Computed values

r²SCAN+D4 gives barytocalcite BaCaC2O6 a computed widest band gap in the vicinity of the Fermi level of 5.394 eV and a computed occupied-unoccupied gap of 5.394 eV.

DFT-PBEsol gives a Sn_Ga center (site 2 of 2) in InGa2BP4 in R3m, no. 160 (1 of 8 replaced) (remark: doubtful) a computed widest band gap in the vicinity of the Fermi level of 0.224 eV.

DFT-r2SCAN gives Sn3Ge5Se5Te3 in Cm a computed widest band gap in the vicinity of the Fermi level of 0.735 eV and a computed occupied-unoccupied gap of 0.735 eV.

DFT-HSE06 predicts that an Au_Ti center in cubic perovskite SrTiO3 (Au doping level: 12.5%) (remark: doubtful: the cell's symmetry or starting geometry may have kept it from a lower structure) has a computed widest band gap in the vicinity of the Fermi level of 1.340 eV and a computed occupied-unoccupied gap of 0.000 eV. When undoped SrTiO3 (Pm-3m) is measured, the band gap is 3.2 eV (298 K).

DD-r²SCANH predicts that a neutral S vacancy (site 5 of 8) in CaSb2S4 in P1 (28-atom cell) has a computed widest band gap in the vicinity of the Fermi level of 2.067 eV and a computed occupied-unoccupied gap of 2.067 eV.

DFT-HSE06 predicts that Na16SbSe15 in P3m1, no. 156 has a computed widest band gap in the vicinity of the Fermi level of 0.325 eV, a computed occupied-unoccupied gap of 0.000 eV and a highest spin moment of any atom of 0.440 μB.

DD-r²SCANH predicts that Y substituting for Ag in AgBC4N4 in P-43m (1 in 4) has a computed widest band gap in the vicinity of the Fermi level of 5.216 eV, a computed occupied-unoccupied gap of 2.093 eV, a M_tot per cell of 2 μB and a highest spin moment of any atom of 0.349 μB.

DD-RSH-CAM predicts that a neutral Ru_Te center in RuSeTe in P2_13, no. 198 (24 atoms/cell) has a computed widest band gap in the vicinity of the Fermi level of 1.170 eV, a computed occupied-unoccupied gap of 1.170 eV, a M_tot per cell of 2 μB and a highest spin moment of any atom of 1.712 μB.

DFT-PBEsol gives As substituting for O (4-fold site) in bridgmanite (MgSiO3) in Pnma (1 in 24) a computed widest band gap in the vicinity of the Fermi level of 1.778 eV and a computed occupied-unoccupied gap of 0.538 eV. In experiments on undoped MgSiO3 (enstatite, Pbca), the band gap is 8.8 eV (300 K, normal-incidence specular reflectance).

DFT (LDA) gives a neutral Al_In center (site 2 of 2) in InAl2N3 in R3, no. 146 (24 atoms/cell) a computed widest band gap in the vicinity of the Fermi level of 2.139 eV and a computed occupied-unoccupied gap of 2.139 eV.

HISS gives Sc substituting for Mo (site 2 of 2) in Zn3Mo2O9 in P21/m (1 in 4) a computed widest band gap in the vicinity of the Fermi level of 2.045 eV, a computed occupied-unoccupied gap of 1.083 eV, a M_tot per cell of 3 μB and a highest spin moment of any atom of 0.727 μB.

DD-r²SCANH gives a neutral Fe-on-P antisite in ThFe4P12 in Im-3 (34-atom cell) a computed widest band gap in the vicinity of the Fermi level of 0.568 eV, a computed occupied-unoccupied gap of 0.568 eV, a M_tot per cell of 1 μB and a highest spin moment of any atom of 1.945 μB.

DFT-HSE06 gives In3Ga5P6As2 in R3m, no. 160 a computed widest band gap in the vicinity of the Fermi level of 1.086 eV and a computed occupied-unoccupied gap of 1.086 eV.

DFT-PBEsol predicts that a F_O center (site 4 of 5) in Li2UMo2O10 in P-1, no. 2 (F doping level: 5%) has a computed widest band gap in the vicinity of the Fermi level of 2.450 eV and a computed occupied-unoccupied gap of 0.066 eV.

r²SCANh predicts that a neutral O vacancy in Ge2OF4 in Cc (28-atom cell) has a computed widest band gap in the vicinity of the Fermi level of 4.625 eV and a computed occupied-unoccupied gap of 4.625 eV.

DFT-r2SCAN predicts that Mg3Cd3Se2Te4 in P3m1 has a computed widest band gap in the vicinity of the Fermi level of 1.462 eV and a computed occupied-unoccupied gap of 1.462 eV.

DFT-r2SCAN predicts that a Si_Sb center in Y3SbO7 in Cmcm, no. 63 (1 of 4 replaced) has a computed widest band gap in the vicinity of the Fermi level of 3.467 eV and a computed occupied-unoccupied gap of 0.607 eV.

DFT-HSE06 gives Al substituting for Hg (site 1 of 3) in CdHgTe2 in Pm (1 in 6) a computed widest band gap in the vicinity of the Fermi level of 0.530 eV and a computed occupied-unoccupied gap of 0.000 eV.

DFT-HSE06 predicts that Ge substituting for Al in AgAlSe2 in P3m1 (11.1% Ge) has a computed widest band gap in the vicinity of the Fermi level of 0.869 eV and a computed occupied-unoccupied gap of 0.000 eV. Experimentally, undoped AgAlSe2 (chalcopyrite, I-42d) has a band gap of 2.55 eV.

DFT-HSE06 gives a neutral V_H center (site 1 of 2) in K4H3Cl in Cmmm, no. 65 (48 atoms/cell) a computed widest band gap in the vicinity of the Fermi level of 2.555 eV, a computed occupied-unoccupied gap of 1.266 eV, a M_tot per cell of 1 μB and a highest spin moment of any atom of 0.024 μB.

DFT-HSE06 gives a neutral V_B center (site 3 of 5) in Ga2B5N6As in Cm, no. 8 (42 atoms/cell) (remark: doubtful) a computed widest band gap in the vicinity of the Fermi level of 0.366 eV.

r²SCAN+D3(BJ)-ATM predicts that a Bi_Te center in SnTeS4 in Pmn2_1, no. 31 (1 of 4 replaced) (remark: doubtful: the moment doesn't fit the electron count, so bands are partly filled on this k-mesh) has a computed widest band gap in the vicinity of the Fermi level of 0.646 eV and a computed occupied-unoccupied gap of 0.000 eV.

HSE06+D3(BJ) gives SnZnSe2 in P6_3mc, no. 186 a computed widest band gap in the vicinity of the Fermi level of 1.093 eV and a computed occupied-unoccupied gap of 1.093 eV.

LC-ωPBE predicts that Sn substituting for Bi in Cs2LiBi in Cmcm (1 in 8) (remark: doubtful: the step to a band edge, which was taken from another method's bands, may not hold here) has a computed widest band gap in the vicinity of the Fermi level of 4.745 eV and a computed occupied-unoccupied gap of 4.745 eV.